GFN1-xTB (tight binding) gives ZrW2Se8 in P-3m1 a bulk modulus of 32 GPa. DFT (r2SCAN) gives Ba2Zn3Ga2 in C2/m a quadrupole coupling size (Ga) of 15.2 MHz and a highest NQR line (Ga) of 7.61 MHz. DFT (r2SCAN) gives TaNbB3 in Amm2 a density of states within about 0.2 eV of the Fermi level of 0.250 states/eV per atom. r2SCAN+rVV10 predicts that Y2SeS2 in Immm has an elastic constant (C44) of 10.6 GPa, an elastic constant (C55) of 42.4 GPa and an elastic constant (C66) of 28.8 GPa. DFT (r2SCAN) gives tetragonal CaWO4 (101) a surface energy of 0.70 J/m². hybrid DFT (HSE06) gives RuIrNi4Al2C in P4mm (1 + 1 superlattice) a calculated band gap of 0.00 eV. DFT (r2SCAN) predicts that Sr2Pd3Al4Ge in P-4m2 has an absorption of a small sphere in water (400 to 700 nm) of 26 μm²/μm³ and an absorption of a small sphere in water (700 to 1350 nm) of 4.5 μm²/μm³. r2SCAN+rVV10 gives Y5Te3 in P6_3/mcm an electrons per atom (filled shells, Y 4d) of 2.4, a band centre from the Fermi level (filled shells, Y 4d) of -2.21 eV, an electrons per atom (filled shells, Te 5s) of 1.6, a band centre from the Fermi level (filled shells, Te 5s) of -13.01 eV, an electrons per atom (filled shells, Te 5p) of 4.3 and a band centre from the Fermi level (filled shells, Te 5p) of -4.82 eV. DFT (r2SCAN) predicts that Sr2PdIn2Sn4 in I4/mmm has an electrons per atom (filled shells, Pd 4d) of 9.3, a band centre from the Fermi level (filled shells, Pd 4d) of -3.54 eV, an electrons per atom (filled shells, In 5s) of 1.4, a band centre from the Fermi level (filled shells, In 5s) of -5.30 eV, an electrons per atom (filled shells, In 5p) of 2.1 and a band centre from the Fermi level (filled shells, In 5p) of -3.23 eV. SevenNet-l3i5 (machine-learned potential) predicts that Ta2Nb2Pt in Cm (+2.4% uniaxial strain along [010]) has an energy relative to the unstrained cell of 2.774 meV/atom and a uniaxial stress, positive in tension of 2.026 GPa. DFT (r2SCAN) gives Sc2SiO in R-3m a volume of 14.8 Å³ per atom. r2SCAN with HSE06 band edges gives Mg substituting for Y in tetragonal YPO4 (in the growth that favours it most) (remark: further charges may be stable) a formation energy with Fermi level at valence band top (charge 0) of 2.27 eV and a formation energy with Fermi level at valence band top (charge -1) of 3.63 eV. DFT (r2SCAN) gives Sr3Au4Sn4 (010) in Immm (terminated by Sr3Au4Sn4 over Sr3Au4Sn4) a tensile surface stress averaged over directions of 0.7 N/m. r2SCAN+rVV10 gives Ti3Mn in Fm-3m an energy of formation of -0.06 eV per atom. DFT (r2SCAN) predicts that HfZrMoZn in P4mm has an interband ε2 (3 eV) of 24 and an interband ε2 (5 eV) of 10. DFT (r2SCAN) gives Zn3BeAlAsS4 in P2_1 an energy of formation of -0.93 eV per atom.